Simulation summary

* Li2O2Pd (#71), lithium vacancy defect (Vac(Li)): r2SCAN with HSE06 band edges (remark: further charges may be stable) number of singly occupied orbitals in the 0 charge state 1, number of singly occupied orbitals in the -1 charge state 0.00
* Mo3SCl7 (P3m1): r2SCAN+U+rVV10 calculated single-layer band gap 2.99 eV, calculated minimum spin-conserving direct band gap of the monolayer 3.20 eV
* Mo4Zr (#87): r2SCAN real part of the dielectric function at 633 nm -3.5, ε2 at 633 nm 28
* HgS (#160): vdW-DF-C09 lowest zone-centre optic mode frequency (negative when imaginary) 21.62 cm-1
* CsHgLiS2 (#67), cesium-site barium (Ba(Cs)): r2SCAN+rVV10 with HSE06 band edges number of singly occupied orbitals in the +1 charge state 0.00, number of singly occupied orbitals in the 0 charge state 1, number of singly occupied orbitals in the -1 charge state 0.00
* Br6In2Pb (#146): PBEsol static relative permittivity 13.8
* AgF6InMg (#102), small hole polaron: r2SCAN stabilisation energy of the self-trapped state 1.30 eV, level energy relative to the VBM (E − E_VBM) 2.70 eV, lattice distortion energy 1.40 eV, barrier height for site-to-site hopping 0.46 eV
* CaPtAl (Pbcm), (010) surface, 3.8 Å film: rev-vdW-DF2 (remark: doubtful) work function 3.54 eV
* AuBiNa2 (#63): QSGW with the vertex vertex-corrected QSGW band gap 0.94 eV, vertex-corrected QSGW direct band gap 0.96 eV
* ordered Cs0.25K0.75Cl (#65), (010)-plane biaxial strain: +3%: HSE06+BSE binding energy of the lowest zero-momentum exciton 1.186 eV, EX (lowest bright state) 4.863 eV, index of refraction n at a wavelength of 589 nm accounting for electron-hole attraction 1.686
* ordered Cd0.25Zn0.75Te (#215): HSE06 + spin-orbit coupling intrinsic Seebeck coefficient at 900 K with DOS scattering -957 uV/K
* PbH3Br (Cmc21), at 2.5 GPa: HSE06+D3 unit-cell parameter a 7.179 Å, b 5.604 Å, cell parameter along the c axis 8.423 Å, density 5.686 g/cc, average nearest-neighbor distance 1.891 Å, shortest Br–neighbor distance in the first coordination shell 2.544 Å
* AgSr (#62): r2SCAN phonon cutoff energy 15 meV
* Ga2MnV (#123): r2SCAN formation energy per atom -0.25 eV atom⁻¹
* O6PbSrTi2 (#38): HSE06 calculated minimum vertical gap between the valence and conduction bands 3.01 eV, bandgap calculated with spin–orbit coupling (SOC) 2.99 eV, calculated smallest same-k valence-to-conduction gap with SOC 2.99 eV [experiment: Pb0.5Sr0.5TiO3 (alloy): optical gap 3.55 eV (film)]
* GeRh5Sn (#123): r2SCAN electric field gradient Vzz at Sn -2.45 ×10²¹ V/m², EFG asymmetry parameter η at the Sn site 0.00, electric field gradient Vzz at Ge 3.38 ×10²¹ V/m², EFG asymmetry parameter η at the Ge site 0.00, Ge NQCC (absolute value) 16.0 MHz, highest NQR transition frequency for Ge 2.67 MHz
* MgO6Pd3 (#65): r2SCAN mean atoms-in-molecules (AIM) basin volume for Mg 5.1 Å^3, mean atoms-in-molecules (AIM) basin volume for Pd 12.7 Å^3, mean atoms-in-molecules (AIM) basin volume for O 11.1 Å^3
* K2S3 (Cmc21), (100) surface, 10.8 Å film: HSE06 calculated VBM–CBM gap 2.56 eV
* K2O6TeTi (#146): r2SCAN in-plane (ab) hole effective mass 18 mₑ, effective mass of holes in the c direction 38 mₑ
* Ir2PtV (#123): r2SCAN unscreened plasma energy of the conduction electrons 6.00 eV, absorptance averaged over the solar spectrum in the opaque limit 33 %, VLT (10 nm film) 7 %, hyperbolic spectral bandwidth Δ(ħω) 0.00 eV, interband ε2 averaged over 800–2500 nm 42
* Ga4NiRhY2 (#38): r2SCAN absorptive part of the interband relative permittivity at 3 eV 11, absorptive part of the interband relative permittivity at 5 eV 8.8
* EuH6IrTl (#216): r2SCAN magnetization 0.70 T
* Sr6GaRu2O12 (C2/m): r2SCAN mean on-site force constant Φii of Sr 108 N/m, mean on-site force constant Φii of Ga 245 N/m, mean on-site force constant Φii of Ru 532 N/m, mean on-site force constant Φii of O 156 N/m
* Tl2Ag2ThTe4 (C2/m): r2SCAN+rVV10 electron effective mass for density of states calculations 0.81 mₑ, CB effective density of states at 300 K 1.8e+19 cm^-3, splitting between the lowest and second-lowest conduction bands 0.73 eV, effective mass of holes 1.1 mₑ, density of states effective mass of holes 1.3 mₑ, NV (300 K) 3.6e+19 cm^-3